Calculated properties

Si: silicon with 3 O and 1 H added, in charge state +1, structure 23d2fc by PBEsol -> ΔE vs. initial structure -0.87 eV